Compound  Symmetry  Method  Remark  Result
ordered Hf₀.₅Ti₁.₅CSe  P3m1  MS-PBEl  -  cell volume V (8 atoms) 112.4 Å³
Zn₂SSe  R3m  MACE-MPA-0 (machine-learned potential)  -  cell volume V (hexagonal axes) 263.4 Å³; number of formula units Z 3
Cs₂HgI₄  P2₁/m  PBE  -  unit cell volume 757.5 Å³; number of atoms in the cell 14; volume per atom 54.11 Å³
Na₂TiF₆  P3̄1c  r²SCAN  -  unit-cell volume (Z = 2) 242.1 Å³
KAgP₂O₆  P2₁/c  HSE06  -  cell volume (Z = 4) 615.6 Å³; volume per atom 15.39 Å³
Mg₆Ir₂Ag  P3̄m1  PBEsol  -  unit-cell volume 151.7 Å³; number of atoms in the cell 9
LaBe₂N₂  I4/mcm  r²SCAN  -  unit-cell volume (Z = 4) 237.4 Å³
MgRh₅  R32  PET-OMat-S (machine-learned potential)  -  unit cell volume (hexagonal axes) 259.0 Å³; number of formula units Z 3; volume per atom 14.39 Å³
MgCdZn4O6  Cm  MACE-MPA-0 (machine-learned potential)  -  unit cell volume (24 atoms) 312.5 Å³
WMoIrPt  Pmm2  SCAN  -  cell volume V 58.04 Å³; number of atoms in the cell 4
Bi₂CrO₆  I4̄2m  r2SCAN+rVV10  -  cell volume 264.1 Å³; number of atoms in the cell 18
olivine-type Ca₂GeO₄  -  HSE06  -  conventional cell volume 406.6 Å³; number of formula units Z 4
Rb2KPdF6  I4/m  HSE06  -  volume of the unit cell 367.5 Å³; number of atoms in the cell 20
CuSn₄  Ccce  PET-OMAD-S (machine-learned potential)  -  unit cell volume 465.5 Å³; number of atoms in the cell 20
Ca₂PbO₄  Pbam  r2SCAN+rVV10  -  cell volume V 191.1 Å³; number of atoms in the cell 14; volume per atom 13.65 Å³
BaReOsB₂  I4̄m2  r²SCAN  -  conventional cell volume (Z = 2) 187.2 Å³; volume per atom 18.72 Å³
SiAl₂  P3̄m1  PW91  -  volume of the unit cell (3 atoms) 47.54 Å³
Sr₂UMgO₆  Fm3̄m  PBEsol+U  -  unit cell volume (40 atoms) 552.2 Å³; volume per atom 13.81 Å³
Al₃B₂N₄Sb  R3m  PBEsol  -  cell volume V (hexagonal axes) 329.9 Å³; number of atoms in the cell 30; volume per atom 11.00 Å³
AmO2  Fm-3m  r²SCAN  -  conventional cell volume 155.1 Å³; number of formula units Z 4; volume per atom 12.93 Å³
KLiGaH₅  R3  PBE  -  cell volume (hexagonal axes) 384.0 Å³; number of atoms in the cell 24
Ra₂TaMoO₆  Fm3̄m  r2SCAN+U  -  unit-cell volume (Z = 4) 576.8 Å³
Ba₄Au₇(BF₄)F₂₈  P1  r²SCAN  -  cell volume (Z = 1) 723.4 Å³
NaSrTiRuO₆  F4̄3m  r²SCAN  -  unit cell volume 463.6 Å³; number of atoms in the cell 40; volume per atom 11.59 Å³
RuIn₃  P4₂/mnm  AM05  -  unit cell volume 352.0 Å³; number of atoms in the cell 16; volume per atom 22.00 Å³
BaCu3Si  R3m  PET-MAD-S 1.6 (machine-learned potential)  doubtful: the cell isn't fully relaxed  cell volume (hexagonal axes, 15 atoms) 291.1 Å³; volume per atom 19.40 Å³
Zr₃Ti₂Co₄  C2/m  r²SCAN  -  unit cell volume 286.4 Å³; number of formula units Z 2
La₃Bi₂Se  P3̄m1  r2SCAN+rVV10  -  volume of the unit cell (Z = 1) 200.9 Å³; volume per atom 33.48 Å³
BaCu₂  P6/mmm  r²SCAN  -  cell volume (Z = 1) 73.62 Å³
AgP₂VS₆  P2/c  rev-vdW-DF2  -  unit-cell volume (20 atoms) 399.5 Å³
Ti₂Mo₂CN  Imm2  HSE06  -  volume of the conventional unit cell 146.8 Å³; number of atoms in the cell 12
Al3GaP4  P-43m  r2SCAN+SOC  -  conventional cell volume 163.9 Å³; number of atoms in the cell 8